r2SCANh gives monoclinic LaTiN2F (Cc) a magnetic moment of 0.0 μ_B/atom.

DFT-PBE predicts that monoclinic CsLu2S2I3 (C2/m) has a magnetic moment of 0.0 μ_B/atom.

r2SCAN+D4 predicts that monoclinic tungsten(VI) chloride (Cm) has a magnetic moment of 0.0 μ_B/atom.

DFT-r2SCAN predicts that trigonal LiCoS2 (P-3m1) has a magnetic moment of 0.0 μ_B/atom.

r2SCAN+D4 gives LuAgOSe (P4/nmm) a magnetic moment of 0.0 μ_B/atom.

DFT-r2SCAN predicts that WAl4 (Cm) has a magnetic moment of 0.0 μ_B/atom.

r2SCAN+rVV10 predicts that rhombohedral tetraaluminium tricarbide has a magnetic moment of 0.0 μ_B/atom.

r2SCAN+rVV10 predicts that rhombohedral YAgTe2 (R-3m) has a magnetic moment of 0.0 μ_B/atom.